Computed values

[PBEsol] TiFe2In (P4/mmm): total magnetic moment per atom = 0.26 μ_B/atom
[r²SCAN] Mo2CoB2 (No. 71): interband imaginary permittivity ε″ at 3 eV = 21, interband imaginary permittivity ε″ at 5 eV = 13
[r²SCAN+rVV10] BaYS2 (No. 166): mean Bader basin volume V_Bader of Ba = 26.9 Å3, mean Bader basin volume V_Bader of Y = 15.5 Å3, mean Bader basin volume V_Bader of S = 30.0 Å3
[r²SCAN+D3(BJ)] C8H18N2O4 (No. 12): minimum optical phonon frequency ω_min at the Γ point (imaginary modes negative) = -84.92 cm^-1